{"formula": "InBa", "sg": "Cmmm, #65", "xc": "r²SCAN", "cell volume (Z = 4) [Å³]": 302.2, "volume per atom [Å³]": 37.77}
{"formula": "rock-salt magnesium monosulfide", "sg": "Fm-3m, #225", "xc": "PET-OMat-S (machine-learned potential)", "unit-cell volume [Å³]": 142.7, "number of atoms in the cell": 8}
{"formula": "In4NP3", "sg": "Pmm2, #25", "xc": "GFN1-xTB (tight binding)", "cell volume (8 atoms) [Å³]": 192.6}
{"formula": "Mg4CuIr", "sg": "P4/mmm, #123", "xc": "vdW-DF-cx", "unit cell volume (6 atoms) [Å³]": 123.1}
{"formula": "La2C2S", "sg": "C2/c, #15", "xc": "r²SCAN", "volume of the conventional unit cell [Å³]": 416.2, "number of formula units Z": 4}
{"formula": "MnLiF3", "sg": "R3, #146", "xc": "r²SCAN", "volume of the conventional unit cell (hexagonal axes) [Å³]": 1348, "number of atoms in the cell": 120}
{"formula": "ZrSi2CGe2", "sg": "Imm2, #44", "xc": "PBE", "volume of the unit cell (12 atoms) [Å³]": 229.5, "volume per atom [Å³]": 19.13}
{"formula": "RuFrS2", "sg": "Immm, #71", "xc": "r²SCAN+rVV10", "unit cell volume (Z = 4) [Å³]": 466.6, "volume per atom [Å³]": 29.16}
{"formula": "AuNiPd2", "sg": "R-3m, #166", "xc": "PBEsol", "cell volume (hexagonal axes) [Å³]": 171.9, "number of formula units Z": 3}
{"formula": "CdHg3S4", "sg": "I-42m", "xc": "PET-OMat-S+D3(BJ) (machine-learned potential)", "cell volume [Å³]": 412.0, "number of formula units Z": 2}
{"formula": "Ca2CoO4", "sg": "P21/c", "xc": "r²SCAN+U", "volume of the conventional unit cell (Z = 4) [Å³]": 365.7}
{"formula": "Pb2Zn4Se4TeS", "sg": "Cm, #8", "xc": "r²SCAN", "unit cell volume [Å³]": 669.9, "number of formula units Z": 2}
{"formula": "AlCuPd2", "sg": "Pmmm, #47", "xc": "mBEEF", "unit cell volume [Å³]": 53.57, "number of atoms in the cell": 4}
{"formula": "Mg3Sr2H10", "sg": "C2/m, #12", "xc": "r²SCAN", "unit cell volume [Å³]": 687.6, "number of formula units Z": 4}
{"formula": "CoTiHfSi2", "sg": "I-4m2, #119", "xc": "LDA", "cell volume V [Å³]": 150.6, "number of formula units Z": 2, "volume per atom [Å³]": 15.06}
{"formula": "Na4CdAs2", "sg": "R-3m", "xc": "SevenNet-0 (machine-learned potential)", "conventional cell volume (hexagonal axes, Z = 3) [Å³]": 613.8, "volume per atom [Å³]": 29.23}
{"formula": "W3Ti2", "sg": "C2/m, #12", "xc": "EAM (force field)", "unit cell volume [Å³]": 167.1, "number of atoms in the cell": 10}
{"formula": "Pt3Zr2Se10", "sg": "C2/m, #12", "xc": "rVV10", "volume of the conventional unit cell (30 atoms) [Å³]": 719.6}
{"formula": "Al2RhNi", "sg": "P3m1, #156", "xc": "optB88-vdW", "unit cell volume [Å³]": 55.80, "number of atoms in the cell": 4}
{"formula": "GaInSeTe", "sg": "R3m, #160", "xc": "MACE-MPA-0+D3(BJ) (machine-learned potential)", "cell volume (hexagonal axes) [Å³]": 355.4, "number of formula units Z": 3}
{"formula": "C4H9PO4Se", "sg": "Pc", "xc": "r²SCAN+D3(BJ)", "cell volume [Å³]": 419.8, "number of atoms in the cell": 38}
{"formula": "NbTaSe5", "sg": "I4mm, #107", "xc": "PBE", "unit-cell volume [Å³]": 560.2, "number of atoms in the cell": 14}
{"formula": "ZrBa3O5", "sg": "P4/ncc, #130", "xc": "r²SCAN", "cell volume [Å³]": 711.4, "number of formula units Z": 4}
{"formula": "AcNaSb2Se", "sg": "P2_1/m, #11", "xc": "r²SCAN+rVV10", "volume of the unit cell [Å³]": 282.3, "number of atoms in the cell": 10}